{"formula": "LaGa2", "sg": "P6/mmm, no. 191", "xc": "DFT-PBEsol", "conventional cell volume (Z = 1) [Å³]": 69.24, "volume per atom [Å³]": 23.08}
{"formula": "filled skutterudite PrFe4P12", "xc": "revPBE+D3", "unit-cell volume (34 atoms) [Å³]": 453.2, "volume per atom [Å³]": 13.33}
{"formula": "PrPt", "sg": "Pnma", "xc": "revPBE+D3", "cell volume (8 atoms) [Å³]": 189.9}
{"formula": "BaPbTi3O8", "sg": "Cm, no. 8", "xc": "SevenNet-l3i5 (machine-learned potential)", "unit-cell volume (26 atoms) [Å³]": 386.1}